compound & symmetry & theory & remark & total magnetic moment [μB/formula unit] \\
\hline
Rh₂Co & No. 129 & r2SCAN & - & 2.5 \\
CuGaS₂ (copper gallium sulfide) & No. 140 & r2SCAN & - & 0.00 \\
Cs3NaPb8O18 & P2/m & r2SCAN+rVV10 & - & 0.00 \\
Nb₈InCo₇La₈Ca₈O₄₈ & No. 1 & r2SCAN+U & - & 2.00 \\
Be₂La₂GeO₇ & No. 113 & HSE06 & - & 0.00 \\
NiCr₂O₄ (nickel chromite) & No. 227 & PBEsol & - & 1.00 \\
MoVMn₂O₈ & No. 12 & r2SCAN & another spin order may be lower & 9.0 \\
Pd₂Cs₃ & No. 148 & r2SCAN & - & 0.00 \\
Fe₂MnC & No. 62 & r2SCAN & - & 7.50 \\
ErSeF & No. 129 & HSE12s & another spin order may be lower & 2.94 \\
LuCaSi₂ & No. 11 & r2SCAN & - & 0.00 \\
Ga₃Co & No. 62 & PBE & - & 0.00 \\
CuPd₂Mn & No. 225 & r2SCAN & - & 4.6 \\
PdBaLi & No. 194 & r2SCAN & - & 0.00 \\
NaSbSe₂ & No. 15 & r2SCAN+rVV10 & - & 0.00 \\
Sn₃GeO₈ & No. 71 & HSE06 & - & 0.00 \\